{"compound": "delafossite cuprous chromite", "system": "transition: Néel", "method": "HSE06 fit to orders", "θ_CW (HSE06, fit to magnetic configurations) [K]": -83, "lab value": "Curie-Weiss temperature = -199 K"}